First-principles data

| crystal | symmetry | functional | volume of the conventional unit cell (Z = 1) [Å³] |
|---|---|---|---|
| Rh3Ni | Pm-3m, #221 | DFT (PBEsol) | 51.54 |